DFT results

orthorhombic Ca2Pb4Te2Se3S (Pmmm)
functional: GGA-PBEsol
conventional cell volume: 348.1 Å³
number of formula units Z: 1
volume per atom: 29.01 Å³

Na3N (P6/mmm)
functional: SevenNet-l3i5 (machine-learned potential)
volume of the unit cell (Z = 1): 82.64 Å³

triclinic CuCoCl3I (P1)
functional: GGA-PBEsol
conventional cell volume: 162.2 Å³
number of formula units Z: 1

SrLa4Si3O13 (P63)
functional: r²SCAN
unit cell volume: 591.4 Å³
number of atoms in the cell: 42
volume per atom: 14.08 Å³

Mg5S3SeTe (R3m)
functional: MACE-MPA-0 (machine-learned potential)
unit cell volume (hexagonal axes): 784.2 Å³
number of formula units Z: 3

monoclinic SnPtS2Se2 (P2/m)
functional: PBE+D3(BJ)
unit cell volume: 129.6 Å³
number of formula units Z: 1
volume per atom: 21.60 Å³

tetragonal Pt-Pd-Ni compound PtPd3Ni4 (I4/mmm)
functional: GGA-PBEsol
unit cell volume: 202.7 Å³
number of atoms in the cell: 16
volume per atom: 12.67 Å³

monoclinic In4Al2P2SbAs3 (Pm)
functional: PET-OMAD-S (machine-learned potential)
unit cell volume: 316.0 Å³
number of atoms in the cell: 12

orthorhombic IrSbTe (Pca21)
functional: GGA-PBEsol
volume of the conventional unit cell (12 atoms): 262.5 Å³

trigonal strontium magnesium antimonide (SrMg2Sb2) (P-3m1)
functional: PET-OMat-S+D3(BJ) (machine-learned potential)
unit cell volume: 146.9 Å³
number of atoms in the cell: 5

monoclinic Ba2As5P (Cm)
functional: GGA-PBEsol
volume of the conventional unit cell (16 atoms): 424.1 Å³
volume per atom: 26.51 Å³

orthorhombic Hf-Mo-Ru compound HfMoRu (Cmmm)
functional: r²SCAN
conventional cell volume (Z = 52): 2565 Å³

monoclinic AgInW2O8 (silver indium tungstate) (P2)
functional: PBE+U
volume of the unit cell: 156.2 Å³
number of atoms in the cell: 12

rhombohedral potassium silver arsenide (K5AgAs2) (R-3m)
functional: r²SCAN
unit cell volume (hexagonal axes): 775.0 Å³
number of formula units Z: 3

orthorhombic Zr-Co-Al compound Zr2Co2Al (Immm)
functional: SevenNet-l3i5 (machine-learned potential)
volume of the unit cell: 162.1 Å³
number of atoms in the cell: 10

Ba2TiSnO6 (P4/mmm)
functional: GGA-PBE
volume of the unit cell: 138.9 Å³
number of atoms in the cell: 10